First-principles data

r²SCAN+rVV10 gives orthorhombic Ag2HgSiTe2Se2 (space group Fmm2, no. 42) a ΔH_f of -0.18 eV/atom. PET-OMat-S (machine-learned potential) gives trigonal V6CrGe (space group P-3, no. 147) a ΔH_f of -0.20 eV/atom.